With HSE06, we obtain for pseudowollastonite-type SrGeO3 a cell volume (Z = 12) of 964.8 Å³.

With r2SCAN, we obtain for orthorhombic Hf4ZrSnN8 (space group #38) a cell volume of 336.3 Å³ and a number of formula units Z of 2.